compound	symmetry	functional	unit cell volume [Å³]	number of atoms in the cell
Fe2NiB2	P4/mbm, No. 127	PBEsol	82.60	10